Simulation summary

r2SCAN gives Sc2IrO5 [P21/c, No. 14] a formation energy per atom of -2.65 eV per atom.
r2SCAN+DMFT at 600 K predicts that Sr9LaNi5O20 [I4, No. 79] (double counting: following, kelvin: 600) has a magnetic-ion PDOS normalized to the total DOS at the poorer DMFT gap edge (0 when the gap is absent or determined by a wide band) of 0.00 %.
HSE12s gives HfZrPd2Cu2Al2 [P-4m2] an electronic density of states near the Fermi level (within about 0.2 eV) of 0.283 states/eV per atom.
r2SCAN+U gives Co2MnSiO6 [P-1, No. 2] (remark: the magnetic order is undecided) a net spin moment of 0.00 μB per atom.
r2SCAN gives a randomly mixed alloy of Zr2Se0.75S0.25 [Pnnm, No. 58] a volume of 19.9 Å³ per atom.
vdW-DF3-opt1 gives CdZrN2 [P3m1] (on the lattice of ZnZrN2) a directionally averaged hole effective mass (harmonic mean) of 0.453 m0.
r2SCAN predicts that Ir3Co4 [R3m, No. 160] has an electronic density of states near the Fermi level (within about 0.2 eV) of 0.962 states/eV per atom, a spin polarization P close to the Fermi level of -42.02 % and a highest spin magnetic moment among all atomic sites of 2.064 Bohr magnetons.
r2SCAN predicts that SiO2 (silicon(IV) oxide) [P213, No. 198] has a formation energy per atom of -3.01 eV per atom. In the lab, SiO2 (low-temperature quartz, P3121) shows a formation enthalpy of -911.5 kJ/mol, or -3.149 eV/atom (298 K).